Calculated properties

At the HSE03 level, CaMg5AlGa (C2/c, #15) shows a cell volume (32 atoms) of 760.3 Å³.
At the PET-OMAD-S+D3(BJ) (machine-learned potential) level, Sb4S2Se3Te (Pm, #6) shows a cell volume of 252.4 Å³ and a number of formula units Z of 1.
According to PET-OMat-S (machine-learned potential), HfMnCoPt (Pmmm) has a cell volume (4 atoms) of 59.68 Å³.
According to r2SCANh, Ba2LaBiO6 (Fm-3m, #225) has a cell volume of 685.6 Å³, a number of atoms in the cell of 40 and a volume per atom of 17.14 Å³.
At the PET-OMat-S (machine-learned potential) level, phenacite-type Ge3N4 shows a cell volume of 177.8 Å³, a number of atoms in the cell of 14 and a volume per atom of 12.70 Å³.
At the LAK level, SrCa4Bi2O2 (Pmm2, #25) shows a cell volume of 233.3 Å³ and a number of formula units Z of 1.
At the r2SCAN+rVV10 level, KIn3Al4Se8 (P1) shows a cell volume (16 atoms) of 425.4 Å³.
At the r2SCAN meta-GGA level, GdPdSn (P-62m, #189) shows a cell volume (9 atoms) of 198.8 Å³.
At the PET-OMat-S (machine-learned potential) level, ordered AlP0.5Sb0.5 (P-4m2, #115) shows a cell volume (4 atoms) of 100.8 Å³.
At the SevenNet-l3i5 (machine-learned potential) level, YTaSbO (P4/nmm) shows a cell volume (Z = 2) of 159.2 Å³ and a volume per atom of 19.91 Å³.
According to HSEsol, K2NaCu3P2 (R3m, #160) has a cell volume (hexagonal axes) of 507.6 Å³, a number of atoms in the cell of 24 and a volume per atom of 21.15 Å³.
At the r2SCAN meta-GGA level, Ti3Co2 (P4/mmm, #123) shows a cell volume of 140.6 Å³, a number of atoms in the cell of 10 and a volume per atom of 14.06 Å³.
According to PBEsol+D3(BJ), Sn3Te (P4/mmm, #123) has a cell volume of 111.7 Å³ and a number of atoms in the cell of 4.
At the mBEEF level, Fe2TeSeS2 (Pm, #6) shows a cell volume of 97.10 Å³ and a number of formula units Z of 1.
According to DFT (PBEsol), GaB4P5 (R3m, #160) has a cell volume (hexagonal axes, 30 atoms) of 389.2 Å³.
According to r2SCAN meta-GGA, NbVP (Pnma, #62) has a cell volume (Z = 4) of 167.3 Å³.